## calcium tellurate (space group Pbcn)
DFT (r2SCAN) results
volume of the conventional unit cell (Z = 4): 331.0 Å³
volume per atom: 13.79 Å³

## HgInCl (space group F4̄3m)
DFT (LDA) results
volume of the conventional unit cell: 339.4 Å³
number of atoms in the cell: 12

## PtPbSbO₆ (space group P312)
DFT (PBEsol) results
volume of the conventional unit cell (9 atoms): 121.5 Å³

## TaNi2 (space group Immm)
r2SCAN-L results
volume of the conventional unit cell: 78.66 Å³
number of atoms in the cell: 6

## In₂BPAs₂ (space group Imm2)
DFT (r2SCAN) results
volume of the conventional unit cell: 265.1 Å³
number of formula units Z: 2

## In₂Sn₇ (space group P3̄1m)
DFT (PBEsol) results
volume of the conventional unit cell: 238.0 Å³
number of formula units Z: 1
volume per atom: 26.44 Å³

## Ta₃Ti₃WIr₅ (space group Cmm2)
hybrid DFT (HSE06) results
volume of the conventional unit cell (Z = 2): 369.7 Å³

## HfTi₃N₄ (space group Cmmm)
PET-OMat-S (machine-learned potential) results
volume of the conventional unit cell: 163.0 Å³
number of atoms in the cell: 16
volume per atom: 10.19 Å³

## Fe₁₀O₁₁ (space group C2)
r2SCAN+U+rVV10 results
volume of the conventional unit cell: 444.4 Å³
number of formula units Z: 2

## AgFeO₃ (space group R3̄)
r2SCAN+U results
volume of the conventional unit cell (hexagonal axes): 338.7 Å³
number of atoms in the cell: 30

## CuGa2O4 (space group P4122)
hybrid DFT (HSE06) results
volume of the conventional unit cell: 286.4 Å³
number of formula units Z: 4

## KNi₂AlO₆ (space group C2/m)
r2SCAN+rVV10 results
volume of the conventional unit cell: 253.8 Å³
number of formula units Z: 2